{"compound": "tetragonal palladium copper silicide PdCuSi2", "space_group": "P4/mmm", "method": "hybrid DFT (HSE06)", "remark": "doubtful: it includes the strain energy of another functional's geometry", "formation energy [eV per atom]": -0.04}
{"compound": "orthorhombic SiH3Br", "space_group": "Cmc21", "method": "r²SCAN+D3(BJ)", "formation energy [eV per atom]": -0.30}
{"compound": "orthorhombic rubidium lithium bromide RbLiBr2", "space_group": "Immm", "method": "r²SCAN+rVV10", "remark": "doubtful: it includes the strain energy of another functional's geometry", "formation energy [eV per atom]": -2.01}
{"compound": "monoclinic K3LuH2F4", "space_group": "C2/m", "method": "hybrid DFT (HSE06)", "formation energy [eV per atom]": -2.41}
{"compound": "monoclinic As3AlN3Sb", "space_group": "Cm", "method": "SCAN", "remark": "doubtful: it includes the strain energy of another functional's geometry", "formation energy [eV per atom]": 0.20}
{"compound": "BaSr2Zn2", "space_group": "C2/c", "method": "DFT (r2SCAN)", "formation energy [eV per atom]": -0.12}
{"compound": "TlCuNpTe3", "space_group": "Cmcm", "method": "r²SCAN+rVV10", "formation energy [eV per atom]": -0.71}
{"compound": "orthorhombic platinum copper silicide Pt6Cu5Si", "space_group": "Cmmm", "method": "DFT (r2SCAN)", "formation energy [eV per atom]": -0.32}